DFT results

According to DFT (r2SCAN), cubic Al₂Ir (Fm-3m, cubic) has a density of states N(E) averaged over approximately EF ± 0.4 eV of 0.399 states/eV per atom.

At the MVS level, a neutral B interstitial defect in orthorhombic NiPt₆Mg₅ (Immm, orthorhombic) (calculated in a cell of 36 atoms) shows a density of states N(E) averaged over approximately EF ± 0.4 eV of 0.385 states/eV per atom.

At the r2SCAN-L level, RhAgCu5Ta (P4/mmm) (remark: doubtful: the cells may differ in a second way, such as a distortion that only some of them made, so their differences needn't come from the stated change) shows a density of states N(E) averaged over approximately EF ± 0.4 eV of 0.671 states/eV per atom.

At the DFT (r2SCAN) level, tetragonal IrBaGe (P4/nmm, tetragonal) shows a density of states N(E) averaged over approximately EF ± 0.4 eV of 0.539 states/eV per atom.

At the hybrid DFT (HSE06) level, tetragonal Bi₂NdO₄I (P4/mmm, tetragonal) shows a density of states N(E) averaged over approximately EF ± 0.4 eV of 0.000 states/eV per atom and a maximum local spin moment of 2.924 μB.

At the hybrid DFT (HSE06) level, Ga at the Zn position (site 1 of 3) in rhombohedral ordered Mg₁.₅Zn₁.₅La (R3m, rhombohedral) (1-in-12 replacement) shows a density of states N(E) averaged over approximately EF ± 0.4 eV of 0.358 states/eV per atom.

At the N12 level, CuMoF6 (R-3) shows a density of states N(E) averaged over approximately EF ± 0.4 eV of 0.546 states/eV per atom, a spin polarization around the Fermi energy of 94.98 % and a maximum local spin moment of 1.072 μB.

According to MS-B86bl, hexagonal AuV₄C₃ (P6₃/mmc, hexagonal) has a density of states N(E) averaged over approximately EF ± 0.4 eV of 0.570 states/eV per atom.

According to DFT (LDA), a neutral Ti-site vacancy in rhombohedral NiV₂TiSi₂ (R-3m, rhombohedral) (calculated in a cell of 24 atoms) has a density of states N(E) averaged over approximately EF ± 0.4 eV of 1.220 states/eV per atom.

At the rev-vdW-DF2 level, trigonal PtTiS₄ (P-3m1, trigonal) shows a density of states N(E) averaged over approximately EF ± 0.4 eV of 0.247 states/eV per atom.

According to vdW-DF3-opt2, a neutral Ti-site vacancy (next to 1 Ge and 4 Si) in tetragonal ordered TiVGe₀.₅Si₀.₅ (P4mm, tetragonal) (calculated in a cell of 24 atoms) has a density of states N(E) averaged over approximately EF ± 0.4 eV of 0.742 states/eV per atom.

According to r2SCAN+D3(BJ), trigonal ordered ZrPtSe₃.₅Te₀.₅ (P3m1, trigonal) (sheared by +3.6% between the [1-100] and [11-20] axes) has a density of states N(E) averaged over approximately EF ± 0.4 eV of 0.184 states/eV per atom, an E_strain of 4.764 meV/atom and a tangential stress of 1.766 GPa.